Crystal  Space group  Method  Mass density [g/cc]  Atomisation energy per atom [eV/atom]
MgGa₂SnO₆  P-1  DFT (r2SCAN)  5.50  4.98